Calculations on SnGe [P6₃mc, No. 186] with MACE-MPA-0 (machine-learned potential) yield a cell volume of 114.6 Å³ and a number of formula units Z of 2. Calculations on Rh₂I₅Br [Cm, No. 8] with rVV10 yield a cell volume (16 atoms) of 516.6 Å³. With r²SCAN, we obtain for In₅P₄As [Cm, No. 8] a cell volume of 525.5 Å³, a number of formula units Z of 2 and a volume per atom of 26.27 Å³. With PBEsol, we obtain for GaZnLi [P6̄m2, No. 187] a cell volume (Z = 1) of 45.75 Å³. Calculations on Ta3NbC4 [C2/m] with r²SCAN yield a cell volume of 178.8 Å³ and a number of formula units Z of 2. With r²SCAN, we obtain for Ge₂BiSbSe₅ [Cm, No. 8] a cell volume of 496.4 Å³ and a number of atoms in the cell of 18. Calculations on ZrGeO₄ [Cmmm, No. 65] with HSE06 yield a cell volume of 132.6 Å³ and a number of formula units Z of 2. With PBE+U, we obtain for MnTl₄O₄ [P1̄, No. 2] a cell volume (Z = 2) of 366.1 Å³.